DFT results

orthorhombic Zn$_{4}$Cu$_{4}$Sr$_{3}$ (space group Immm) / r²SCAN / elastic tensor component C$_{11}$ 67.6 GPa / elastic tensor component C$_{12}$ 31.6 GPa / elastic tensor component C$_{13}$ 44.8 GPa / elastic tensor component C$_{22}$ 82.9 GPa / elastic tensor component C$_{23}$ 51.2 GPa / elastic tensor component C$_{33}$ 75.3 GPa
monoclinic CeLi$_{2}$Rb$_{2}$O$_{4}$ (space group C2/m) / r²SCAN / elastic tensor component C$_{11}$ 143 GPa / elastic tensor component C$_{12}$ 32.9 GPa / elastic tensor component C$_{13}$ 26.6 GPa / elastic tensor component C$_{22}$ 167 GPa / elastic tensor component C$_{23}$ 21.8 GPa / elastic tensor component C$_{33}$ 97.3 GPa
tetragonal GaCo$_{2}$La$_{5}$ (space group I4/mcm) / r²SCAN / elastic tensor component C$_{11}$ 51.7 GPa / elastic tensor component C$_{12}$ 36.8 GPa / elastic tensor component C$_{13}$ 34.9 GPa / elastic tensor component C$_{33}$ 58.9 GPa / elastic tensor component C$_{44}$ 11.5 GPa / elastic tensor component C$_{66}$ 13.1 GPa
ZrAuAl2 (space group P4/mmm) / r²SCAN / elastic tensor component C$_{11}$ 208 GPa / elastic tensor component C$_{12}$ 98.8 GPa / elastic tensor component C$_{13}$ 85.4 GPa / elastic tensor component C$_{33}$ 197 GPa / elastic tensor component C$_{44}$ 78.2 GPa / elastic tensor component C$_{66}$ 79.1 GPa
orthorhombic MgScO$_{4}$B (space group Pnma) / r²SCAN / elastic tensor component C$_{44}$ 52.0 GPa / elastic tensor component C$_{55}$ 112 GPa / elastic tensor component C$_{66}$ 44.1 GPa
monoclinic IrZnSrO$_{5}$ (space group C2/c) / r²SCAN (remark: elastically unstable) / elastic tensor component C$_{44}$ -5.0 GPa / elastic tensor component C$_{55}$ 63.9 GPa / elastic tensor component C$_{66}$ -9.8 GPa / elastic tensor component C$_{15}$ 58.8 GPa / elastic tensor component C$_{25}$ 19.6 GPa / elastic tensor component C$_{35}$ -6.0 GPa
trigonal SrCaS$_{2}$O$_{8}$ (space group P$\bar{3}$m1) / r²SCAN / elastic tensor component C$_{11}$ 111 GPa / elastic tensor component C$_{12}$ 54.4 GPa / elastic tensor component C$_{13}$ 40.2 GPa / elastic tensor component C$_{33}$ 90.6 GPa / elastic tensor component C$_{44}$ 34.9 GPa / elastic tensor component C$_{14}$ 18.7 GPa
cubic RhFeTi$_{2}$ (space group Fm$\bar{3}$m) / r²SCAN / elastic tensor component C$_{11}$ 273 GPa / elastic tensor component C$_{12}$ 118 GPa / elastic tensor component C$_{44}$ 66.0 GPa
rhombohedral SnS$_{2}$ (space group R$\bar{3}$m) / r²SCAN+rVV10 (remark: elastically unstable) / elastic tensor component C$_{11}$ 122 GPa / elastic tensor component C$_{12}$ 30.0 GPa / elastic tensor component C$_{13}$ 2.2 GPa / elastic tensor component C$_{33}$ 22.7 GPa / elastic tensor component C$_{44}$ -4.3 GPa / elastic tensor component C$_{14}$ -0.8 GPa
BaSiP2 (space group C2/c) / r²SCAN+rVV10 / elastic tensor component C$_{11}$ 90.9 GPa / elastic tensor component C$_{12}$ 40.5 GPa / elastic tensor component C$_{13}$ 42.1 GPa / elastic tensor component C$_{22}$ 90.7 GPa / elastic tensor component C$_{23}$ 42.0 GPa / elastic tensor component C$_{33}$ 116 GPa
tetragonal Fe$_{2}$La$_{2}$SrO$_{7}$ (space group I4mm) / r²SCAN+U and HSE06 / elastic tensor component C$_{11}$ 278 GPa / elastic tensor component C$_{12}$ 96.8 GPa / elastic tensor component C$_{13}$ 112 GPa / elastic tensor component C$_{33}$ 266 GPa / elastic tensor component C$_{44}$ 82.3 GPa / elastic tensor component C$_{66}$ 83.7 GPa
monoclinic FeK$_{3}$S$_{3}$ (space group P2$_{1}$/c) / r²SCAN+rVV10 / elastic tensor component C$_{46}$ -2.3 GPa
tetragonal Ga$_{5}$RhTi (space group P4/mmm) / r²SCAN / elastic tensor component C$_{11}$ 194 GPa / elastic tensor component C$_{12}$ 56.4 GPa / elastic tensor component C$_{13}$ 96.2 GPa / elastic tensor component C$_{33}$ 195 GPa / elastic tensor component C$_{44}$ 47.6 GPa / elastic tensor component C$_{66}$ 27.3 GPa
CsHS2O7 (space group P-1) / r²SCAN / elastic tensor component C$_{24}$ -0.4 GPa / elastic tensor component C$_{25}$ 1.6 GPa / elastic tensor component C$_{26}$ 1.0 GPa / elastic tensor component C$_{34}$ 0.4 GPa / elastic tensor component C$_{35}$ -1.6 GPa / elastic tensor component C$_{36}$ -0.7 GPa
HfZr2Ni2Pd2As4 (space group Pm) / r²SCAN / elastic tensor component C$_{11}$ 195 GPa / elastic tensor component C$_{12}$ 99.1 GPa / elastic tensor component C$_{13}$ 92.8 GPa / elastic tensor component C$_{22}$ 218 GPa / elastic tensor component C$_{23}$ 110 GPa / elastic tensor component C$_{33}$ 241 GPa
InAlSnF6 (space group Cm) / r²SCAN+rVV10 / elastic tensor component C$_{11}$ 72.6 GPa / elastic tensor component C$_{12}$ 47.1 GPa / elastic tensor component C$_{13}$ 10.8 GPa / elastic tensor component C$_{22}$ 40.9 GPa / elastic tensor component C$_{23}$ 17.0 GPa / elastic tensor component C$_{33}$ 24.4 GPa